At the DFT (r2SCAN) level, Ca₉Sn₃O₂ (space group P3̄m1) shows a net moment of 0.00 μB/formula unit. At the PBEsol+U level, Gd2C (space group R-3m) shows a magnetic moment of 15.41 μB per formula unit. According to HSEsol, defect chalcopyrite CdAl2Se4 (space group I-4) has a total magnetic moment of 0.00 μB per formula unit. At the DFT (r2SCAN) level, Ca8Ga2Ge (space group C2/m) shows a total spin moment per formula unit of 1.85 μB. At the r²SCAN+rVV10 level, ThRh₃B₂ (space group P6/mmm) (remark: the magnetic order is undecided) shows a net moment of 0.25 μB per formula unit. At the r²SCAN+rVV10 level, KCdWTe2Cl3 (space group R3) shows a total magnetic moment per formula unit of 0.00 μB. According to DFT (r2SCAN), Ti2GeWN6 (space group Pna21) has a net moment of 0.00 μB/formula unit. At the DFT (r2SCAN) level, RaB2S4 (space group I422) shows a net magnetic moment of 0.00 μB per formula unit. At the DFT-LDA level, CaMn2PAs (space group P3m1) (remark: another spin order may be lower) shows a net moment of 3.29 μB per formula unit. According to r²SCAN+U, ZnFe₄F₁₄ (space group C2) has a total spin moment of 0.00 μB per formula unit. According to r²SCAN+rVV10, monoclinic gallium(III) sulfide (space group Cc) has a magnetic moment of 0.00 μB/formula unit. At the DFT (r2SCAN) level, Be₂Al₂CSeS₂ (space group P4̄m2) shows a total magnetic moment of 0.00 μB/formula unit.